r²SCAN+rVV10 predicts that Au<sub>2</sub>CuGeP<sub>2</sub> in P-1 has a conventional cell volume (72 atoms) of 1270 Å³. r²SCAN predicts that Na6PNbS8 in P-4m2 has a conventional cell volume of 638.0 Å³ and a number of atoms in the cell of 16. r²SCAN+D3(BJ) predicts that In<sub>3</sub>Se<sub>4</sub> in C2/m has a conventional cell volume of 353.5 Å³ and a number of atoms in the cell of 14. HSE predicts that Al<sub>2</sub>Cu<sub>2</sub>TeSe<sub>3</sub> in C2 has a conventional cell volume (16 atoms) of 372.8 Å³ and a volume per atom of 23.30 Å³. RPBE predicts that 1T-ZrS<sub>2</sub> (remark: it relaxed far from the starting structure) has a conventional cell volume (3 atoms) of 91.98 Å³. MACE-MPA-0 (machine-learned potential) predicts that Au<sub>3</sub>PdSr<sub>4</sub> in Pmm2 has a conventional cell volume of 238.1 Å³ and a number of atoms in the cell of 8. r²SCAN gives Ag<sub>2</sub>SbO<sub>4</sub> in P4<sub>1</sub>22 a conventional cell volume (Z = 4) of 393.4 Å³ and a volume per atom of 14.05 Å³. r²SCAN gives Al<sub>2</sub>W in P6<sub>4</sub>22 a conventional cell volume of 136.7 Å³, a number of atoms in the cell of 9 and a volume per atom of 15.19 Å³. SevenNet-0 (machine-learned potential) predicts that Sr2HfNbO6 in I4/m has a conventional cell volume (Z = 2) of 274.9 Å³. GGA-PBEsol predicts that AlAg<sub>2</sub>YH<sub>8</sub> in I-4 has a conventional cell volume (24 atoms) of 235.8 Å³. CHGNet 0.3.0 (machine-learned potential) gives Mn<sub>2</sub>Y<sub>2</sub>O<sub>3</sub>S<sub>3</sub> in P-4m2 a conventional cell volume of 172.9 Å³ and a number of atoms in the cell of 10. r²SCAN+rVV10 predicts that Au<sub>3</sub>Cs<sub>6</sub>ICl<sub>2</sub> in C2/m has a conventional cell volume (24 atoms) of 1104 Å³. r²SCAN predicts that SrIn2Po4 in Cccm has a conventional cell volume (28 atoms) of 1100 Å³ and a volume per atom of 39.28 Å³. SevenNet-l3i5 (machine-learned potential) predicts that InNiPdMg in F-43m has a conventional cell volume (16 atoms) of 256.8 Å³. r²SCAN+rVV10 gives TaAuSe in C2/m a conventional cell volume of 1619 Å³ and a number of atoms in the cell of 84. r²SCAN predicts that Au<sub>2</sub>Ir<sub>2</sub>RhRu<sub>3</sub>Mg<sub>8</sub> in Pm has a conventional cell volume (16 atoms) of 243.8 Å³ and a volume per atom of 15.24 Å³. PBE+D3(BJ) predicts that SrO in P4/nmm has a conventional cell volume of 67.07 Å³, a number of formula units Z of 2 and a volume per atom of 16.77 Å³. r²SCAN predicts that MgCuRbS<sub>2</sub> in Cmme has a conventional cell volume (20 atoms) of 485.9 Å³ and a volume per atom of 24.29 Å³. GGA-PBE gives Nb<sub>2</sub>Ta<sub>2</sub>AsP<sub>3</sub> in C2 a conventional cell volume of 261.7 Å³, a number of formula units Z of 2 and a volume per atom of 16.36 Å³. r²SCAN predicts that AlNaSe<sub>2</sub> in I-42d has a conventional cell volume (16 atoms) of 418.6 Å³. r²SCAN gives SnRu<sub>6</sub>Sc<sub>5</sub> in Cmmm a conventional cell volume (24 atoms) of 390.5 Å³. GGA-PBEsol gives SnVO<sub>4</sub> in Cmmm a conventional cell volume (Z = 2) of 131.1 Å³. DFT-LDA gives Nb3Rh in Pm-3n a conventional cell volume (8 atoms) of 130.6 Å³ and a volume per atom of 16.32 Å³. PET-OMAD-S (machine-learned potential) predicts that AuHgS in C2/m has a conventional cell volume (12 atoms) of 283.5 Å³ and a volume per atom of 23.63 Å³.